Computed values

The (001) surface plane of Cd$_{2}$HgMgSe$_{4}$ in I$\bar{4}$2m (half a layer of Cd termination above 2 Se, from the bulk band edges) was studied in r2SCAN+rVV10, where its conduction band minimum below the vacuum level equals 4.63 eV.

ordered W$_{0.75}$Mo$_{0.25}$S$_{2}$ in P$\bar{6}$m2 was studied in r2SCAN+rVV10, where its thermal pressure coefficient along the a axis at 300 K equals 1.9 MPa/K, its thermal pressure slope ∂P$_{th}$/∂T along b at 300 K equals 1.9 MPa/K and its c-axis thermal pressure coefficient at 300 K equals 0.56 MPa/K.

The (0001) surface plane of Al$_{6}$Ge$_{5}$ in R$\bar{3}$c (Ge termination above 3 Al, from the bulk band edges) was studied in HSE06, where its conduction band minimum below the vacuum level equals 4.29 eV.

Cd$_{2}$HgS$_{2}$Te in Cm was studied in PET-MAD-S 1.6 (machine-learned potential), where its ΔE$_{f}$ equals -0.54 eV per atom.

Within r²SCAN, BeCd$_{3}$Se$_{4}$ in P$\bar{4}$3m is found to have a static dielectric constant ε$_{0}$ of 9.8.

The 99Ru Mössbauer parameters of MgRuSb in P4/nmm was studied in r²SCAN, where its Ru Mössbauer isomer shift with respect to ruthenium metal equals -0.62 mm/s, its Ru quadrupole coupling constant equals 0.06 mm/s, its V$_{zz}$(Ru) equals 0.79 ×10²¹ V/m² and its quadrupole asymmetry parameter for ruthenium equals 0.00.

Within GGA-PBEsol, KSe$_{2}$Ta in P$\bar{6}$m2 is found to have a ΔE$_{f}$ of -0.95 eV per atom.

Ca2Cu5Zn5 in Pmmm was studied in r²SCAN, where its reflectance at a wavelength of 450 nm equals 56 %, its reflectance at a wavelength of 550 nm equals 75 %, its reflectance at a wavelength of 633 nm equals 82 % and its reflectance at a wavelength of 650 nm equals 82 %.

Within r²SCAN, N$_{2}$V$_{3}$ in R$\bar{3}$c (remark: without LO-TO splitting) is found to have a maximum zone-center phonon frequency (no LO-TO splitting) of 648 1/cm.

Within r²SCAN, Ir$_{4}$P$_{4}$Sc$_{3}$ in Immm is found to have a g(E$_{F}$) of 0.32 per eV per atom.

Within r2SCAN+rVV10, C$_{4}$Eu$_{3}$Ir in C2/m is found to have a density of 8.40 g/cm^3, an E$_{compound}$ − E$_{competing}$ phases of 13 meV/atom, an atomisation energy per atom of 6.04 eV per atom and a density of states at the Fermi level of 0.48 per eV per atom.

Within r2SCAN+U, RbMgUCl6 in P-31c is found to have a spacing between the uppermost valence band and the next one of like spin of 0.00 eV.

Within HSE06+SOC, the Al$_{0.8125}$Ga$_{0.1875}$P$_{0.6875}$Sb$_{0.3125}$–Zn$_{0.5625}$Cd$_{0.4375}$S heterointerface, pseudomorphic on Ge(110) is found to have a valence band lineup (first layer measured from the second layer) of 1.488 eV, a calculated energy gap of the first layer of 1.448 eV and a calculated energy gap of the second layer of 2.558 eV.

Within DD-RSH-CAM, F on O's site in C5H5AgClN3O3 in P21212 (site 4c at 0.13 0.4 0.53) is found to have a trap level E$_{t}$ − E$_{v}$ (+/0) of 1.29 eV, a donor ionization energy (+/0) of 4.26 eV, an acceptor ionization energy (0/-) of 1.92 eV and a trap depth E$_{c}$ − E$_{t}$ (0/-) of 3.63 eV.

Within r²SCAN, Ni$_{2}$S in C2/c is found to have a bare plasma frequency ω$_{pl}$ of 2.67 eV, an rms band velocity at the Fermi level of 2.44 ×10⁵ m/s, a ρλ of 18.6 ×10⁻¹⁶ Ω m², a min. plasma freq. of 2.11 eV, a plasma frequency along the direction where it is highest of 3.22 eV and a product of resistivity and electron mean free path along the most favourable axis of 12.5 ×10⁻¹⁶ Ω m².

Within r²SCAN, LiMgO$_{4}$V in Cmcm is found to have a modulus of rigidity (G) of 61 GPa and an elastic modulus of 152 GPa.

Within r²SCAN, Ba$_{3}$LiO$_{6}$Rh in C2/c is found to have a volume per atom of 15.4 Å³/atom.

Within r²SCAN, AgAu$_{2}$Sn in Fm$\bar{3}$m is found to have an Au 5d contribution to N(E$_{F}$) in states per eV per Au atom of 0.050, an Ag 4d contribution to N(E$_{F}$) in states per eV per Ag atom of 0.033, a Sn 5s contribution to N(E$_{F}$) in states per eV per Sn atom of 0.090 and a Sn 5p contribution to N(E$_{F}$) in states per eV per Sn atom of 0.30.

Cu$_{2}$HfScSi$_{2}$ in P2$_{1}$/m (biaxially strained by +2.4% in the (100) plane) was studied in PET-OMAD-S (machine-learned potential), where its strain energy per atom equals 13.48 meV/atom and its mean biaxial stress (tension positive) equals 5.851 GPa.

Pd$_{9}$Sn$_{2}$Te in P4/mmm was studied in r²SCAN, where its CIELAB lightness equals 84, its CIELAB red-green coordinate a* equals 0.00, its colour coordinate b* equals 1 and its C* value in CIELAB color space equals 1.

Within r2SCAN+SOC, CoO$_{6}$RhY$_{2}$ in P2$_{1}$/c is found to have a valence-band spin splitting of 0.00 meV, a valence-band spin-splitting constant of 0.00 eV Å, a spin-splitting energy ΔE (CB) of 0.00 meV and a linear spin-splitting coefficient of the conduction band of 0.00 eV Å.

CCo$_{4}$P in Fddd was studied in GGA-PBEsol, where its volume per atom equals 9.9 Å³/atom.

ordered SiS$_{0.5}$Se$_{1.5}$ in Cm was studied in PBEsol+D3(BJ) (remark: doubtful: it includes the strain energy of another functional's geometry), where its ΔE$_{f}$ equals -0.43 eV per atom.

a hexagonal MoC(11$\bar{2}$0)/orthorhombic BeSiN$_{2}$(010) junction was studied in r2SCAN+rVV10 (remark: this method failed a lab check: work of separation), where its W$_{sep}$ equals 2.49 J m-2.